Simulation summary

At the DFT (PBEsol) level, Y4AsN2Se (P2/m, monoclinic) shows a Debye temperature from elastic constants of 436.6 K. According to DFT (PBEsol), WHfO4 (Cmmm, orthorhombic) has a Debye temperature from elastic constants of 402.3 K. According to DFT (PBEsol), CaCdOS (P63mc) has a Debye temperature from elastic constants of 323.3 K. At the DFT (PBEsol) level, LaSH (P-6m2, hexagonal) shows a Debye temperature from elastic constants of 403.1 K. At the DFT (PBEsol) level, Zn2LiNaI6 (Cm, monoclinic) shows a Debye temperature from elastic constants of 124.4 K. According to vdW-DF-cx, Zn2BaO3 (Immm, orthorhombic) has a Debye temperature from elastic constants of 409.9 K.